Formula; Space group; Functional; Result
IrNO2F6; Cmmm; rev-vdW-DF2; unit cell volume (20 atoms) 259.8 Å³
Zn5Si; R32, rhombohedral; PET-OMat-S (machine-learned potential); unit cell volume (hexagonal axes, Z = 3) 287.7 Å³
C10H14MnN4O8; P-1, triclinic; r2SCAN+rVV10; unit cell volume (37 atoms) 337.4 Å³
Co2Fe3Zr; Imm2, orthorhombic; LDA; unit cell volume (Z = 2) 142.9 Å³